Q: What does DFT-r2SCAN give for Cd1 F9 Mg2 Tl3 in P-3m1?
A: The unit cell volume (15 atoms) is 218.6 Å³.

Q: What does r2SCAN+rVV10 give for Sn1 Sr4 Te5 in P-3m1?
A: The conventional cell volume is 362.9 Å³, the number of formula units Z is 1 and the volume per atom is 36.29 Å³.

Task: estimate the DFT-r2SCAN result for Rh3 Y2 Zr2 in R-3m.
Answer: unit cell volume (hexagonal axes, 21 atoms) 448.1 Å³

Task: estimate the DFT-r2SCAN result for B4 O12 Sc3 Tl1 in R32.
Answer: unit cell volume (hexagonal axes, 60 atoms) 647.4 Å³ and volume per atom 10.79 Å³

Task: estimate the r2SCAN+rVV10 result for Bi1 In2 Mg1 in P4/mmm.
Answer: unit cell volume (Z = 1) 104.8 Å³

Task: estimate the DFT-PBEsol result for Mn2 Sn1 V1 in Fm-3m.
Answer: conventional cell volume (16 atoms) 209.6 Å³

Task: estimate the DFT-r2SCAN result for Pd2 Rh1 Sn1 in P4/mmm.
Answer: volume of the conventional unit cell 62.80 Å³ and number of atoms in the cell 4

Task: estimate the DFT-r2SCAN result for As1 Fe3 N1 in I4/mcm.
Answer: volume of the conventional unit cell 238.2 Å³, number of formula units Z 4 and volume per atom 11.91 Å³

Q: What does DFT-r2SCAN give for Cr2 La3 N6 in I4/mmm?
A: The conventional cell volume is 296.6 Å³, the number of formula units Z is 2 and the volume per atom is 13.48 Å³.

Q: What does PET-OMAD-S (machine-learned potential) give for B19 TiPd?
A: The conventional cell volume is 60.15 Å³ and the number of formula units Z is 2.

Task: estimate the DFT-PBE result for C1 N1 Nb1 Ta1 in Cm.
Answer: unit cell volume (Z = 2) 89.91 Å³ and volume per atom 11.24 Å³

Task: estimate the DFT-r2SCAN result for hexagonal cobalt monosulfide.
Answer: cell volume V 52.60 Å³, number of formula units Z 2 and volume per atom 13.15 Å³

Task: estimate the PBE+D3(BJ) result for Mo3 S6 Se2 Sn1 in P3m1.
Answer: unit cell volume 227.1 Å³ and number of formula units Z 1

Q: What does PBE+D3(BJ) give for NbMoW2Se8 in Pmm2?
A: The unit cell volume (12 atoms) is 240.9 Å³ and the volume per atom is 20.08 Å³.

Task: estimate the optPBE-vdW result for Hf3 Te1 in I-4.
Answer: conventional cell volume 717.6 Å³ and number of atoms in the cell 32

Q: What does PET-OMat-S (machine-learned potential) give for O3 Sn1 Zr1 in Amm2?
A: The unit cell volume is 149.1 Å³ and the number of formula units Z is 2.

Q: What does SevenNet-0 (machine-learned potential) give for Mg2PtSn in P63/mmc?
A: The unit-cell volume is 158.4 Å³, the number of atoms in the cell is 8 and the volume per atom is 19.79 Å³.

Task: estimate the DFT-PBEsol result for Heusler ScPd<sub>2</sub>In in Fm-3m.
Answer: unit cell volume (16 atoms) 272.5 Å³ and volume per atom 17.03 Å³

Task: estimate the vdW-DF2 result for N3 V5 W1 in P3m1.
Answer: unit-cell volume 103.6 Å³ and number of formula units Z 1

Task: estimate the DFT-PBE result for C1 Ge1 Sn2 in P3m1.
Answer: volume of the conventional unit cell 184.7 Å³ and number of formula units Z 2

Task: estimate the rev-vdW-DF2 result for Cs4TeHI in I4mm.
Answer: cell volume V (Z = 2) 659.8 Å³ and volume per atom 47.13 Å³

Task: estimate the DFT-r2SCAN result for Ba1 Ga2 Mg2 Sr2 in R-3m.
Answer: volume of the unit cell (hexagonal axes, 21 atoms) 700.6 Å³ and volume per atom 33.36 Å³

Q: What does DFT (LDA) give for Ag1 Cu1 In2 in Pmm2?
A: The unit cell volume is 73.04 Å³ and the number of formula units Z is 1.

Task: estimate the r2SCAN+SOC result for Nb1 Si6 Ta1 Ti1 in P2.
Answer: unit-cell volume 128.8 Å³ and number of atoms in the cell 9

Q: What does DFT-PBE give for Ir1 O6 Sr2 Ti1 in P4/mcc?
A: The unit cell volume (Z = 2) is 247.3 Å³ and the volume per atom is 12.36 Å³.

Q: What does DFT-PBEsol give for O5 W1 Zr1 in Pmn2<sub>1</sub>?
A: The volume of the unit cell is 200.8 Å³ and the number of formula units Z is 2.

Q: What does DFT-r2SCAN give for AlBa2NbO6 in P4/mmm?
A: The unit-cell volume (10 atoms) is 128.7 Å³.

Task: estimate the DFT-HSE06 result for Mn3 Si4 in I4/mmm.
Answer: unit cell volume 149.1 Å³ and number of formula units Z 2

Task: estimate the r2SCAN+U result for Cu3 Nd2 O6 in C2/m.
Answer: unit cell volume 548.7 Å³ and number of atoms in the cell 44

Task: estimate the r2SCAN+rVV10 result for C2H10As2N2O4 in C2/c.
Answer: cell volume 771.2 Å³ and number of atoms in the cell 80

Q: What does AM05 give for orthorhombic BaCl2 in Pnma?
A: The volume of the conventional unit cell (Z = 4) is 351.9 Å³.

Q: What does DFT (LDA) give for Na2ThF6 in P-62m?
A: The cell volume V (9 atoms) is 110.1 Å³.